r2SCAN meta-GGA predicts that Hf6RuSb2 (P-62m) has a formation energy of -0.55 eV per atom. r2SCAN+rVV10 gives Sr3P2 (I-42d) a density of 3.59 g/cm³, an energy above competing phases of -24 meV/atom and a cohesive energy of 3.86 eV/atom. As measured, Sr3P2 (phase not stated) has a density of 2.68 g/cm³. HSE06+SOC gives n-type carriers in beta-SrCN2 a Seebeck coefficient at 600 K (doping 1e+18 per cm³) of -515 μV/K, a Seebeck coefficient at 600 K (doping 1e+19 per cm³) of -318 μV/K and a Seebeck coefficient at 600 K (doping 1e+20 per cm³) of -140 μV/K. DD-RSH-CAM gives Hf on Mg's site in MgO (Fm-3m) a transition level above valence band (+2/+1) of 6.92 eV, a transition level below conduction band (+2/+1) of 1.65 eV, a transition level above valence band (+1/0) of 7.82 eV and a transition level below conduction band (+1/0) of 0.75 eV. r2SCAN+rVV10 gives C2H6KN4O4P (Fdd2) a field gradient Vzz (P) of -5.36 ×10²¹ V/m² and a field gradient's asymmetry (P) of 0.45. MACE-MPA-0 (machine-learned potential) gives CaMg3H4As4 (P2) a formation energy of -0.36 eV per atom. SevenNet-l3i5 (machine-learned potential) gives Pd4Ag3Au (R-3m) a shear modulus (Hill average) of 42.11 GPa, a Young's modulus (Hill average) of 114.7 GPa, an elastic constant C11 of 202.9 GPa, an elastic constant C12 of 106.5 GPa, an elastic constant C13 of 94.61 GPa and an elastic constant C33 of 248.3 GPa. r2SCAN with HSE06 band edges gives germanium substituting for arsenic in Ga2Al2As2O9 (Pbam) (growth conditions most conducive to defect formation) a formation energy with Fermi level at valence band top (charge 0) of 1.69 eV and a formation energy with Fermi level at valence band top (charge -1) of 3.82 eV.